DFT results

Pd9AuZn2 in P4/mmm, no. 123; r²SCAN; states at the Fermi level 0.93 per eV per atom
Tl3AgMn2Se6 in C2/m, no. 12; r²SCAN; states at the Fermi level 0.45 per eV per atom
LaRu3B2 in P6/mmm; r²SCAN; states at the Fermi level 0.62 per eV per atom
Ti2ZnIn in I4/mmm, no. 139; r²SCAN; states at the Fermi level 0.27 per eV per atom
HfNbMo in I4mm, no. 107; r²SCAN; states at the Fermi level 1.26 per eV per atom
Rb3NpSn2Te6 in C2/m, no. 12; r2SCAN+rVV10; states at the Fermi level 0.34 per eV per atom
Pd6Au2Ga in P42/mnm; r²SCAN; states at the Fermi level 0.42 per eV per atom
La6Ge2AsSe3 in C2/m; r2SCAN+rVV10; states at the Fermi level 0.21 per eV per atom